Calculated properties

When TeCl in C2/m, No. 12 is calculated with derived from diffusion Monte Carlo on cohesion (with LDA's fixed nodes) and from the RPA on formation and cohesion (on r2SCAN's orbitals), the cohesive energy missed by the RPA is 0.12 eV atom⁻¹. We ran derived from diffusion Monte Carlo on cohesion (with LDA's fixed nodes) and from the RPA on formation and cohesion (on r2SCAN's orbitals) on Li₂SiS₃ in Cmc2₁, No. 36 and found that its cohesive energy missed by the RPA is 0.20 eV atom⁻¹. We ran derived from diffusion Monte Carlo on cohesion (with LDA's fixed nodes) and from the RPA on formation and cohesion (on r2SCAN's orbitals) on MgSiF6 in R-3 and found that its cohesive energy missed by the RPA is 0.23 eV atom⁻¹. We ran derived from diffusion Monte Carlo on cohesion (with LDA's fixed nodes) and from the RPA on formation and cohesion (on r2SCAN's orbitals) on beta-Li₃PO₄ in Pmn2₁, No. 31 and found that its cohesive energy missed by the RPA is 0.27 eV atom⁻¹.